Within r2SCAN+rVV10, orthorhombic Na5PS4Cl2 (Amm2, orthorhombic) is found to have a formation energy of -1.37 eV/atom.
SrCd2Sb2 (P-3m1) was studied in PET-MAD-S 1.6 (machine-learned potential), where its formation energy equals -0.65 eV/atom.